r2SCAN run on tetragonal Fe₄NiPt₅ (P4/mmm) finished: computed bandgap energy = 0.0 eV